DFT results

DFT-PBEsol predicts that LiNaS4Sc2 (P3m1, #156) ((2,2) superlattice) has a formation energy of -1.78 eV/atom.

r2SCAN+U+rVV10 gives CuN4O10 (P2_1/m, #11) a formation energy of -0.36 eV/atom.

r2SCAN+rVV10 gives CeI6Y2 (C2/m, #12) a formation energy of -1.47 eV/atom.

DFT-r2SCAN predicts that MoNi3Pt3 (P63/m) has a formation energy of -0.10 eV/atom.

DFT-r2SCAN gives Co3Ge4Si3 (Im-3m, #229) a formation energy of -0.01 eV/atom.

mBEEF gives Cl8SrY2 (P4/mmm, #123) a formation energy of -2.57 eV/atom.

DFT-r2SCAN predicts that In3Sc10Te3 (P-62m, #189) has a formation energy of -0.74 eV/atom.

DFT-r2SCAN gives As2BiPd7 (I4/mmm, #139) a formation energy of -0.33 eV/atom.

DFT-r2SCAN gives CHfSc (Pnma, #62) a formation energy of -0.59 eV/atom.

DFT (LDA) predicts that MoNTa (P4/nmm, #129) (remark: doubtful: it includes the strain energy of another functional's geometry) has a formation energy of -1.04 eV/atom.

PET-OMat-S (machine-learned potential) gives As4GeMg2Si (I-4, #82) a formation energy of -0.28 eV/atom.

DFT-r2SCAN gives a random solid solution of Ni3Si0.5Sn0.5 (Pm-3m, #221) a formation energy of -0.26 eV/atom.

DFT-r2SCAN predicts that LaPt2Zn2 (P4/mmm, #123) has a formation energy of -0.89 eV/atom.

PET-OMAD-S (machine-learned potential) predicts that Ga2GeIr4SnSr4 (I4mm, #107) has a formation energy of -0.52 eV/atom.

DFT-r2SCAN gives a random solid solution of (InxSc1−x)2O3 (x = 0.625) (Ia-3, #206) a formation energy of -2.58 eV/atom.

r2SCAN+rVV10 predicts that HfS3SnTe (P3m1, #156) has a formation energy of -1.05 eV/atom.

DFT-r2SCAN gives In3Ru2Sc3 (P-62m, #189) a formation energy of -0.49 eV/atom.

DFT-r2SCAN gives Ga2PtSc2 (P4/mbm, #127) a formation energy of -0.94 eV/atom.

DFT-r2SCAN predicts that Pt2S2Y7 (Imm2, #44) has a formation energy of -1.31 eV/atom.

DFT-r2SCAN gives barium nickelate (Pnma, #62) a formation energy of -1.96 eV/atom.

r2SCAN+rVV10 gives RbTlGeSe2S (C2/m) a formation energy of -0.77 eV/atom.

DFT-HSE06 predicts that Br4CaK2 (I4/mmm, #139) has a formation energy of -2.04 eV/atom.

optB86b-vdW predicts that NaB3O5 (P21/c) has a formation energy of -2.49 eV/atom. Measurements on it find a formation enthalpy of -2299.1 kJ/mol (monoclinic, 298 K).

DFT-r2SCAN predicts that BeO9Si4 (Ccc2, #37) has a formation energy of -2.98 eV/atom.

r2SCAN+rVV10 gives As2BaCdSr (Cmc2_1, #36) a formation energy of -1.18 eV/atom.

r2SCAN+rVV10 gives Ba2IrSbN (P4/mmm) a formation energy of -0.86 eV/atom.

DFT-PBEsol gives S4SeSn5 (I4/mmm, #139) a formation energy of -0.46 eV/atom.

DFT-r2SCAN predicts that HfPd12Cu6 (R-3) has a formation energy of -0.24 eV/atom.

DFT-HSE06 gives Cs2H6NiPd (P-3m1, #164) a formation energy of -0.24 eV/atom.

DFT-r2SCAN gives Ho3NiGe2 (Pnma) a formation energy of -0.90 eV/atom.

DFT-r2SCAN gives TaMn (Pm-3m) a formation energy of -0.13 eV/atom.

DFT-r2SCAN gives Nb2Si2Ti (P4/mbm, #127) a formation energy of -0.82 eV/atom.